Computed values

1. Rb$_2$PdSe$_2$ (Immm), (010) face, Se termination above Rb$_2$Pd: r2SCAN+rVV10 outward relaxation of surface Se atoms relative to the slab center -0.13 angstrom
2. HfSe$_2$S (P2$_1$/m), (100) face, Se termination above S: r2SCAN+rVV10 outward relaxation of surface Se atoms relative to the slab center 0.17 angstrom
3. NbCoSi (Pnma), (001) face, Co termination above Si: DFT-r2SCAN outward relaxation of surface Co atoms relative to the slab center -0.25 angstrom
4. Ca2MgAl2Si3O12 (P-1), (100) surface, ending in 2 O over MgAlO2: DFT-r2SCAN outward relaxation of surface O atoms relative to the slab center 0.03 angstrom
5. C$_{18}$H$_{28}$Cl$_4$N$_4$O$_{10}$S$_2$Zn (P$\bar{1}$), (100) face, H termination above H (out of CH$_2$), a half layer of H, C, CH (out of CH$_2$) and H: r2SCAN+rVV10 outward relaxation of surface H atoms relative to the slab center -0.02 angstrom
6. Mn4Co5Ga (P4/mmm), (101) surface, ending in MnCo over MnCo and CoGa: DFT-r2SCAN outward relaxation of surface Co atoms relative to the slab center 0.01 angstrom, outward relaxation of surface Mn atoms relative to the slab center 0.04 angstrom
7. BaTm2S4 (Pnma), (001) surface, ending in S over BaS: r2SCAN+rVV10 outward relaxation of surface S atoms relative to the slab center -0.09 angstrom
8. MnTiSb$_2$O$_8$ (Cmmm), (130) face, a half layer of Sb termination above 2 O: r2SCAN+U outward relaxation of surface Sb atoms relative to the slab center -0.30 angstrom
9. Si$_5$O(PO$_4$)$_6$ (R$\bar{3}$), (2$\bar{1}$$\bar{1}$6) face, O (out of 3 O) termination above 2 O, SiO, 2 O (out of 3 O) and O: DFT-r2SCAN outward relaxation of surface O atoms relative to the slab center 0.34 angstrom
10. Fe$_5$O$_8$ (C2/m), (100) face, Fe termination above 2 O: DFT-r2SCAN outward relaxation of surface Fe atoms relative to the slab center -0.45 angstrom
11. C$_6$H$_2$Cl$_4$InN$_2$S$_4$ (Cmcm), (001) face, 0.5 Cl (out of S$_2$Cl) termination above a half layer of InCl$_2$, N, S$_2$Cl$_{0.5}$ (out of S$_2$Cl), 2 C, C$_2$H$_2$, 2 C and S$_2$Cl: r2SCAN+rVV10 outward relaxation of surface Cl atoms relative to the slab center -1.11 angstrom
12. CsCl-type CoSi (Pm$\bar{3}$m), (111) face, a half layer of Co termination above Si: DFT-r2SCAN outward relaxation of surface Co atoms relative to the slab center -0.36 angstrom